Computed values

According to r²SCAN+rVV10, cubic LuPd(110)/tetragonal YPO₄(110) has a minimum interfacial distance of 2.16 Å and an interface dipole (ID) of 0.01 eV.
According to r²SCAN+rVV10, hexagonal Co(0001)/cubic MgO(100) has a minimum interfacial distance of 2.30 Å and an interface dipole (ID) of 1.90 eV.